| formula | space group | functional | result |
|---|---|---|---|
| RuCa4O6 | R-3c, #167 | r2SCAN | volume of the conventional unit cell (hexagonal axes) 844.6 Å³; number of atoms in the cell 66 |
| CrLa2O6 | C2/c, #15 | PBE | cell volume V 523.4 Å³; number of formula units Z 4 |
| Sn2GeO6 | Pbcn, #60 | r2SCAN | volume of the unit cell 393.5 Å³; number of formula units Z 4 |
| half-Heusler PbPtHf | F-43m, #216 | PBEsol | cell volume V (12 atoms) 261.2 Å³; volume per atom 21.76 Å³ |
| Pd4Mg4LiGeSb3 | R3m, #160 | PBEsol | unit cell volume (hexagonal axes) 734.0 Å³; number of atoms in the cell 39 |
| TaBiSe4 | Cm, #8 | PBE+D3(BJ) | conventional cell volume (12 atoms) 300.7 Å³ |
| SnGeO3 | R-3, #148 | rVV10 | volume of the conventional unit cell (hexagonal axes) 459.0 Å³; number of atoms in the cell 30 |
| Sc3As2 | Pnma, #62 | r2SCAN | unit cell volume 409.2 Å³; number of atoms in the cell 20 |
| Na4O3H2 | Pbam, #55 | r2SCAN+rVV10 | unit cell volume 218.9 Å³; number of formula units Z 2 |
| Co4Ti3Ni | Im-3m | vdW-DF-cx | unit cell volume (16 atoms) 189.9 Å³; volume per atom 11.87 Å³ |
| CaGa2Sb2 | R-3m | r2SCAN | unit-cell volume (hexagonal axes, Z = 3) 418.5 Å³ |
| TiSc2SrO6 | R32, #155 | PBEsol | volume of the conventional unit cell (hexagonal axes) 373.8 Å³; number of atoms in the cell 30 |
| ScY5AsS5 | P1, #1 | PET-MAD-S 1.6 (machine-learned potential) | cell volume V 253.8 Å³; number of formula units Z 1 |
| BiAgK2 | P6_3/mmc, #194 | r2SCAN+rVV10 | unit cell volume (Z = 2) 268.0 Å³ |
| Mg2SnSe4 | Fd-3m | PBEsol | unit cell volume (Z = 8) 1374 Å³ |
| Mo2WSi6 | C222, #21 | r2SCAN | unit cell volume 239.9 Å³; number of formula units Z 2 |